DFT results

PBEsol predicts that tetragonal Sr<sub>2</sub>CaAl [P4mm] has a cell volume of 150.7 Å³ and a number of formula units Z of 1.